Calculated properties

rhombohedral KNbO3 (R3m, rhombohedral) by MACE-MPA-0+D3(BJ) (machine-learned potential) → unit cell volume (hexagonal axes, 15 atoms) 200.4 Å³